Simulation summary

With r2SCAN+rVV10, we obtain for Tl(0001) on AlF3(01−12) (rhombohedral trifluoride structure) an interfacial distance of 2.44 Å. Calculations on Ni(111) on ZrO2(110) (polar orthorhombic hafnia structure) with r2SCAN+rVV10 yield an interfacial distance of 1.80 Å. With r2SCAN+rVV10, we obtain for HfSi(111) (FeB structure) covered by Ta(110) an interfacial distance of 1.57 Å. With r2SCAN+rVV10, we obtain for Sr(111) on ThO2(110) (fluorite structure) an interfacial distance of 2.38 Å. Calculations on Si-terminated La₂SiO₅(010) (X1 oxyorthosilicate structure) covered by CuAu(101) with r2SCAN+rVV10 yield an interfacial distance of 2.06 Å. With r2SCAN+rVV10, we obtain for W(110) on ZrO2(001) (tetragonal zirconia structure) an interfacial distance of 1.57 Å. With r2SCAN+rVV10, we obtain for InTaO₄(010) (wolframite structure) covered by Ag(111) an interfacial distance of 2.16 Å. With r2SCAN+rVV10, we obtain for Co(0001) on ScPO4(100) (zircon structure) an interfacial distance of 2.02 Å. With r2SCAN+rVV10, we obtain for YAlO₃(001) (orthorhombic perovskite structure) covered by Ag(111) an interfacial distance of 2.21 Å. Calculations on Rh(111) on PbO(001) (litharge structure) with r2SCAN+rVV10 yield an interfacial distance of 2.44 Å. Calculations on CuZn(110) on CaWO4(001) (scheelite structure) with r2SCAN+rVV10 yield an interfacial distance of 2.40 Å. Calculations on TeO₂(101) (paratellurite structure) covered by Cu(111) with r2SCAN+rVV10 yield an interfacial distance of 2.02 Å. Calculations on ThO₂(111) (fluorite structure) covered by TiN(001) with r2SCAN+rVV10 yield an interfacial distance of 2.22 Å. Calculations on ZrSiO₄(100) (zircon structure) covered by Sn(100) with r2SCAN+rVV10 yield an interfacial distance of 2.17 Å. With r2SCAN+rVV10, we obtain for Sn(100) on Ga2O3(010) (β-gallia structure) an interfacial distance of 2.11 Å. Calculations on YF₃(111) (β-YF3 structure) covered by Au(111) with r2SCAN+rVV10 yield an interfacial distance of 2.11 Å.